{"formula": "Nb2CN", "sg": "P4/mmm", "xc": "r²SCAN", "magnetic moment [μB/formula unit]": 0.00}
{"formula": "lead nickel thallium fluoride (PbNi2TlF9)", "sg": "C2/c", "xc": "PBE+U", "magnetic moment per formula unit [μB]": 0.00}
{"formula": "Tl4Cr8O23(O2)", "sg": "Cm", "xc": "r2SCAN+U", "magnetic moment per formula unit [μB]": 0.00}
{"formula": "CsRbSnSiTe4", "sg": "P21/c", "xc": "r2SCAN+rVV10", "net moment per formula unit [μB]": 0.00}
{"formula": "Ca2Ag(PO4)2", "sg": "P-1", "xc": "r²SCAN", "magnetic moment per formula unit [μB]": 0.00}
{"formula": "copper magnesium niobium oxide (CuMg2Nb2O8)", "sg": "C2/c", "xc": "r²SCAN", "magnetic moment [μB per formula unit]": 1.00}
{"formula": "scandium manganese carbide (Sc12Mn5C15)", "sg": "P-62m", "xc": "r²SCAN", "total magnetic moment per formula unit [μ_B]": 2.41}
{"formula": "Co-Ni-Pt compound Co3Ni4Pt", "sg": "P2/m", "xc": "r²SCAN", "remark": "another spin order may be lower", "total magnetization [μB per formula unit]": 8.91}
{"formula": "RuSiO4", "sg": "I-4", "xc": "r²SCAN", "net magnetic moment [μB/formula unit]": 0.00}
{"formula": "manganese rhodium gold antimonide (Mn4Rh3AuSb4)", "sg": "P-43m", "xc": "BEEF-vdW", "remark": "another spin order may be lower", "net moment per formula unit [μB]": 15.06}
{"formula": "yttrium chromium oxide (YCrO3)", "sg": "Pm-3m", "xc": "GGA-PBEsol", "remark": "not the ground state", "total magnetic moment per formula unit [μB]": 2.97}
{"formula": "KTa3W2Ru4As2", "sg": "P4/mmm", "xc": "r2SCAN+rVV10", "total magnetic moment per formula unit [μB]": 0.00}
{"formula": "R-phase BiFeO3", "xc": "GGA-PBE", "remark": "not the ground state", "total magnetic moment [μB/formula unit]": 3.90}
{"formula": "gold aluminum telluride (AuAlTe2)", "sg": "I-42d", "xc": "r²SCAN", "total spin moment per formula unit [μB]": 0.00}
{"formula": "RuTeS", "sg": "Pbca", "xc": "r²SCAN", "magnetic moment [μB/formula unit]": 0.00}
{"formula": "CoSiN2", "sg": "I-42d", "xc": "r2SCAN+rVV10", "total spin moment [μB/formula unit]": 0.00}
{"formula": "HfZrO2S2", "sg": "P21", "xc": "r2SCAN+rVV10", "total magnetic moment per formula unit [μB]": 0.00}
{"formula": "AgGe2Te3", "sg": "C2/m", "xc": "r²SCAN", "total spin moment [μB/formula unit]": 0.00}
{"formula": "2H-VSe2", "xc": "r2SCAN+rVV10", "remark": "other calculations of this phase find no net moment", "total magnetic moment per formula unit [μ_B]": 1.00}
{"formula": "half-Heusler MnIrSb", "sg": "F-43m", "xc": "r²SCAN", "remark": "the magnetic order is undecided", "total spin moment [μB per formula unit]": 3.44}
{"formula": "TaNi2Pt", "sg": "Pmn21", "xc": "r²SCAN", "net moment per formula unit [μB]": 0.00}
{"formula": "KBeCrO3", "sg": "P21/m", "xc": "r2SCAN+U", "total magnetic moment [μB/formula unit]": 0.00}
{"formula": "Cs5P2I2", "sg": "Cmce", "xc": "r2SCAN+rVV10", "net magnetic moment [μB per formula unit]": 1.00}
{"formula": "yttrium cobalt boride (YCoB4)", "sg": "Cmcm", "xc": "r²SCAN", "magnetic moment [μB/formula unit]": 0.00}
{"formula": "KBaSc(BO3)2", "sg": "R3m", "xc": "GGA-PBEsol", "net magnetic moment [μB per formula unit]": 0.00}
{"formula": "nickel zinc aluminum germanide (Ni4ZnAl2Ge)", "sg": "I4/mmm", "xc": "r²SCAN", "magnetic moment per formula unit [μB]": 0.00}
{"formula": "FeNi12Ag3", "sg": "P4/mmm", "xc": "GGA-PBEsol", "remark": "another spin order may be lower", "total magnetic moment per formula unit [μB]": 8.77}
{"formula": "epsilon-TiO", "xc": "r²SCAN", "net moment per formula unit [μB]": 0.00}
{"formula": "silver rhenium oxide (Ag2ReO4)", "sg": "P3m1", "xc": "r²SCAN", "total spin moment per formula unit [μB]": 0.00}
{"formula": "titanium tungsten carbide (Ti4WC5)", "sg": "P63/mmc", "xc": "r²SCAN", "total magnetic moment per formula unit [μ_B]": 0.00}
{"formula": "Na3Cu3Mn2O10", "sg": "Cm", "xc": "r2SCAN+U", "magnetic moment [μB per formula unit]": 0.00}
{"formula": "LaBi2", "sg": "Cmce", "xc": "r2SCAN+rVV10", "total magnetic moment [μB/formula unit]": 0.00}